DFT results

Calculations on TiSnPtS6 [R3] (+2.4% biaxial strain in the (0001) plane) with r2SCAN+D3(BJ) (remark: doubtful: the cells may differ in a second way, such as a distortion that only some of them made, so their differences needn't come from the stated change) yield a longest S bond length in the first coordination shell of 2.604 Å.